Simulation summary

Q: What does r²SCAN give for intermetallic Sr₂CaMg₆ [#191]?
A: The energy above hull (E_hull) is 111 meV atom⁻¹, the cohesive energy is 1.78 eV atom⁻¹, the density of states at the Fermi energy is 0.81 per eV per atom, the bare linear specific-heat coefficient γb is 17.19 mJ/(mol K²) and the mass per unit volume is 2.12 g/cm^3.

Q: What does r²SCAN give for CrB-type calcium monosilicide (CaSi)?
A: The energy above hull (E_hull) is 0.0 meV atom⁻¹, the cohesive energy is 3.98 eV atom⁻¹, the density of states at the Fermi energy is 0.37 per eV per atom, the bare linear specific-heat coefficient γb is 1.74 mJ/(mol K²) and the mass per unit volume is 2.39 g/cm^3.
Experiment gives it a density of 2.386 g/cm³ (X-ray).

Q: What does r²SCAN+U give for the copper cobalt oxide Cu₃Co₉O₁₆ [#160]?
A: The energy above hull (E_hull) is 22 meV atom⁻¹, the density of states at the Fermi energy is 0.16 per eV per atom, the bare linear specific-heat coefficient γb is 10.6 mJ/(mol K²) and the mass per unit volume is 6.13 g/cm^3.

Task: estimate the r²SCAN result for the aluminum oxide Al₅O₈ [#186].
Answer: energy above hull (E_hull) 111 meV atom⁻¹, cohesive energy 6.20 eV atom⁻¹, density of states at the Fermi energy 0.34 per eV per atom, bare linear specific-heat coefficient γb 10.4 mJ/(mol K²) and mass per unit volume 3.67 g/cm^3

Task: estimate the r²SCAN result for the aluminum iridium oxide AlIrO₄ [#109].
Answer: energy above hull (E_hull) 0.0 meV atom⁻¹, cohesive energy 5.56 eV atom⁻¹, density of states at the Fermi energy 0.19 per eV per atom, bare linear specific-heat coefficient γb 2.64 mJ/(mol K²), mass per unit volume 8.05 g/cm^3 and ΔEf with SOC -1.898 eV atom⁻¹

Q: What does r²SCAN give for the titanium iron silicide Ti₄Fe₄Si₇ [#139]?
A: The energy above hull (E_hull) is 0.0 meV atom⁻¹, the cohesive energy is 5.27 eV atom⁻¹, the density of states at the Fermi energy is 0.46 per eV per atom, the bare linear specific-heat coefficient γb is 16.1 mJ/(mol K²) and the mass per unit volume is 5.24 g/cm^3.

Q: What does r²SCAN give for CaCuZn2 [Cmcm]?
A: The energy above hull (E_hull) is 22 meV atom⁻¹, the cohesive energy is 2.47 eV atom⁻¹, the density of states at the Fermi energy is 0.41 per eV per atom, the bare linear specific-heat coefficient γb is 3.84 mJ/(mol K²) and the mass per unit volume is 5.28 g/cm^3.

Q: What does r²SCAN give for intermetallic MgPt₄Zn₈ [#139]?
A: The energy above hull (E_hull) is 86 meV atom⁻¹, the cohesive energy is 3.23 eV atom⁻¹, the density of states at the Fermi energy is 0.31 per eV per atom, the bare linear specific-heat coefficient γb is 9.6 mJ/(mol K²), the mass per unit volume is 10.82 g/cm^3 and the ΔEf with SOC is -0.426 eV atom⁻¹.

Task: estimate the r²SCAN result for Rh4Ga3Sn [I4/mmm].
Answer: energy above hull (E_hull) 71 meV atom⁻¹, cohesive energy 4.79 eV atom⁻¹, density of states at the Fermi energy 0.31 per eV per atom, bare linear specific-heat coefficient γb 5.92 mJ/(mol K²), mass per unit volume 10.65 g/cm^3 and ΔEf with SOC -0.592 eV atom⁻¹

Q: What does r²SCAN give for intermetallic Ta₄NiGa [#97]?
A: The energy above hull (E_hull) is 35 meV atom⁻¹, the cohesive energy is 6.80 eV atom⁻¹, the density of states at the Fermi energy is 0.91 per eV per atom, the bare linear specific-heat coefficient γb is 12.84 mJ/(mol K²), the mass per unit volume is 14.62 g/cm^3 and the ΔEf with SOC is -0.260 eV atom⁻¹.

Q: What does r²SCAN give for the zirconium titanium telluride ZrTi₂Te [#63]?
A: The energy above hull (E_hull) is 55 meV atom⁻¹, the cohesive energy is 4.80 eV atom⁻¹, the density of states at the Fermi energy is 0.70 per eV per atom, the bare linear specific-heat coefficient γb is 6.60 mJ/(mol K²), the mass per unit volume is 6.56 g/cm^3 and the ΔEf with SOC is -0.460 eV atom⁻¹.

Q: What does r²SCAN give for intermetallic Sc₄FeGa₃ [#123]?
A: The energy above hull (E_hull) is 77 meV atom⁻¹, the cohesive energy is 4.16 eV atom⁻¹, the density of states at the Fermi energy is 0.56 per eV per atom, the bare linear specific-heat coefficient γb is 10.48 mJ/(mol K²) and the mass per unit volume is 5.10 g/cm^3.

Q: What does r²SCAN give for intermetallic SrPdAg [#63]?
A: The energy above hull (E_hull) is 36 meV atom⁻¹, the cohesive energy is 3.36 eV atom⁻¹, the density of states at the Fermi energy is 0.32 per eV per atom, the bare linear specific-heat coefficient γb is 2.28 mJ/(mol K²) and the mass per unit volume is 7.21 g/cm^3.

Task: estimate the r²SCAN result for Y2RhPd [P4/mmm].
Answer: energy above hull (E_hull) 14 meV atom⁻¹, cohesive energy 5.33 eV atom⁻¹, density of states at the Fermi energy 0.59 per eV per atom, bare linear specific-heat coefficient γb 5.60 mJ/(mol K²) and mass per unit volume 7.77 g/cm^3

Task: estimate the r²SCAN result for intermetallic Pd₅Pt₂Ga₃ [#12].
Answer: energy above hull (E_hull) 2 meV atom⁻¹, cohesive energy 4.62 eV atom⁻¹, density of states at the Fermi energy 0.28 per eV per atom, bare linear specific-heat coefficient γb 6.6 mJ/(mol K²), mass per unit volume 12.75 g/cm^3 and ΔEf with SOC -0.571 eV atom⁻¹

Q: What does r²SCAN give for intermetallic Mg₁₂InGa₆ [#148]?
A: The energy above hull (E_hull) is 75 meV atom⁻¹, the cohesive energy is 2.18 eV atom⁻¹, the density of states at the Fermi energy is 0.35 per eV per atom, the bare linear specific-heat coefficient γb is 15.8 mJ/(mol K²) and the mass per unit volume is 3.61 g/cm^3.